{"formula": "crystalline NbTi on amorphous HfO2 with 2 O/nm² between them", "xc": "r²SCAN with HSE06 band edges", "remark": "a learned potential made the glass; doubtful", "Schottky barrier to the valence band [eV]": 4.348}
{"formula": "largely disordered AuZr on amorphous Al2O3 with 7 O/nm² between them", "xc": "r²SCAN with HSE06 band edges", "remark": "a learned potential made the glass; doubtful", "Schottky barrier to the valence band [eV]": 4.485}
{"formula": "AlPt/amorphous Al2O3 interface", "xc": "r²SCAN with HSE06 band edges", "remark": "a learned potential made the glass; doubtful", "Schottky barrier to the valence band [eV]": 4.08}
{"formula": "amorphous Zr0.9Dy0.1O1.95/4H-SiC gate stack", "xc": "r²SCAN with hybrid band edges", "remark": "a learned potential made the glass; 4f levels left out", "valence band discontinuity (barrier for holes) [eV]": 2.035}
{"formula": "amorphous Ga0.8Ho0.2O1.5/GaN gate stack", "xc": "r²SCAN with hybrid band edges", "remark": "a learned potential made the glass; 4f levels left out", "valence band discontinuity (barrier for holes) [eV]": 1.311}
{"formula": "largely disordered AuLa/amorphous Al2O3 interface", "xc": "r²SCAN with HSE06 band edges", "remark": "a learned potential made the glass; doubtful", "Schottky barrier to the valence band [eV]": 4.939}
{"formula": "Hf(10-10) [P63/mmc]/Ba2BiSbO6(10-11) [R-3] Schottky contact", "xc": "r²SCAN+rVV10 with HSE06 band edges", "remark": "this method failed a lab check: a barrier's change between two metals on one substrate", "Schottky barrier to the valence band [eV]": 2.47}
{"formula": "crystalline AgMo/amorphous HfO2 interface, with 4.5 O/nm² at the interface", "xc": "r²SCAN with HSE06 band edges", "remark": "a learned potential made the glass; doubtful", "Schottky barrier to the valence band [eV]": 3.357}
{"formula": "amorphous Si0.6Hf0.4O1.45N0.36/GaN gate stack", "xc": "r²SCAN with hybrid band edges", "remark": "a learned potential made the glass", "valence band discontinuity (barrier for holes) [eV]": 0.50}
{"formula": "crystalline NiW/amorphous HfSiO4 interface, with 7 O/nm² at the interface", "xc": "r²SCAN with HSE06 band edges", "remark": "a learned potential made the glass; doubtful", "Schottky barrier to the valence band [eV]": 3.478}
{"formula": "crystalline CuW/amorphous HfSiO4 interface", "xc": "r²SCAN with HSE06 band edges", "remark": "a learned potential made the glass; doubtful", "Schottky barrier to the valence band [eV]": 4.259}
{"formula": "crystalline Ta3ZrN4 on amorphous HfO2 with 7 O/nm² between them", "xc": "r²SCAN with HSE06 band edges", "remark": "a learned potential made the glass; doubtful", "Schottky barrier to the valence band [eV]": 3.354}
{"formula": "Au3Zn/amorphous SiO2 interface", "xc": "r²SCAN with HSE06 band edges", "remark": "a learned potential made the glass; doubtful", "Schottky barrier to the valence band [eV]": 4.81}
{"formula": "AuGa/amorphous ZrO2 interface", "xc": "r²SCAN with HSE06 band edges", "remark": "a learned potential made the glass; doubtful", "Schottky barrier to the valence band [eV]": 3.84}
{"formula": "amorphous LaNbO4 on GaN", "xc": "r²SCAN with hybrid band edges", "remark": "a learned potential made the glass", "valence band discontinuity (barrier for holes) [eV]": 0.869}
{"formula": "Be3Zr on amorphous ZrO2", "xc": "r²SCAN with HSE06 band edges", "remark": "a learned potential made the glass; doubtful", "Schottky barrier to the valence band [eV]": 4.182}
{"formula": "OsZr/amorphous Al2O3 interface", "xc": "r²SCAN with HSE06 band edges", "remark": "a learned potential made the glass; doubtful", "Schottky barrier to the valence band [eV]": 4.781}
{"formula": "crystalline CuNb/amorphous HfSiO4 interface, with 4.5 O/nm² at the interface", "xc": "r²SCAN with HSE06 band edges", "remark": "a learned potential made the glass; doubtful", "Schottky barrier to the valence band [eV]": 4.274}
{"formula": "crystalline WAlN2/amorphous HfO2 interface", "xc": "r²SCAN with HSE06 band edges", "remark": "a learned potential made the glass; doubtful", "Schottky barrier to the valence band [eV]": 4.059}
{"formula": "amorphous Al0.9Ga0.1O1.5/GaN gate stack", "xc": "r²SCAN with hybrid band edges", "remark": "a learned potential made the glass", "valence band discontinuity (barrier for holes) [eV]": 1.30}
{"formula": "Sr3Sb on amorphous SiO2", "xc": "r²SCAN with HSE06 band edges", "remark": "a learned potential made the glass; doubtful", "Schottky barrier to the valence band [eV]": 6.45}
{"formula": "largely disordered BeHf/amorphous ZrO2 interface", "xc": "r²SCAN with HSE06 band edges", "remark": "a learned potential made the glass; doubtful", "Schottky barrier to the valence band [eV]": 4.205}
{"formula": "Ni3Ir on amorphous HfSiO4", "xc": "r²SCAN with HSE06 band edges", "remark": "a learned potential made the glass; doubtful", "Schottky barrier to the valence band [eV]": 4.178}
{"formula": "CoRh on amorphous ZrO2", "xc": "r²SCAN with HSE06 band edges", "remark": "a learned potential made the glass; doubtful", "Schottky barrier to the valence band [eV]": 3.233}